YMn2B2 (space group I4/mmm), (100) surface, 3.4 Å film by DFT (r2SCAN) => density of states within about 0.2 eV of the Fermi level 0.539 states/eV per atom, spin polarisation near the Fermi level 24.47 %, largest spin moment on one atom 3.522 μB
Co-Ir compound CoIr5 (space group Cmmm) by DFT (r2SCAN) => bulk modulus 337 GPa
Zr2AsS2 (space group R-3m) by r2SCAN+rVV10 => computed layer band gap 0.00 eV
cesium manganese uranium sulfide CsMnUS3 (space group Cmcm) by r2SCAN+rVV10 => net moment 0.33 μB/atom
amorphous Ge44Te32Se24 by r2SCAN+rVV10 (remark: a learned potential made the glass; its conductivities tend to be high) => Cahill-Pohl minimum thermal conductivity at 300 K 0.31 W/(m K), Cahill-Pohl minimum thermal conductivity at high temperature 0.31 W/(m K), longitudinal speed of sound 2.56 km/s, transverse speed of sound 1.40 km/s
B2 LaIn by DFT (r2SCAN) => mean Bader charge (La) 1.19 e, mean Bader charge (In) -1.19 e
Hf3Bi2Te2 (space group C2/m) by r2SCAN+rVV10 => resistivity times mean free path along worst axis 136 ×10⁻¹⁶ Ω m²
PuSb2 (space group Cmce), 121Sb Mössbauer spectrum by r2SCAN+rVV10 => mean isomer shift against InSb -0.43 mm/s